Crystal & Symmetry & System & Method & 50% thermal conductivity accumulation frequency [cm^-1] & 90% thermal conductivity accumulation frequency [cm^-1] \\
\hline
cubic dysprosium ruthenate & #227 & temp. 600 K & r2SCAN & 50 & 239 \\
pseudo-hollandite Cr$_{5}$RbSe$_{8}$ & - & temp. 300 K & r2SCAN & 63 & 136 \\
orthorhombic AlCrS$_{3}$ & #62 & temp. 300 K & r2SCAN & 70 & 149 \\
tetragonal CoCrO$_{6}$Sb & #102 & temp. 600 K & r2SCAN+U & 100 & 277 \\